DFT results

Formula & Symmetry & Functional & Result \\
\hline
hexagonal Hf$_5$Al$_4$ & P6$_3$/mcm, No. 193 & r²SCAN & cell volume V 343.9 Å³; number of atoms in the cell 18 \\
LaRh4Bi12 & Im-3 & r²SCAN+rVV10 & cell volume V 923.1 Å³; number of formula units Z 2; volume per atom 27.15 Å³ \\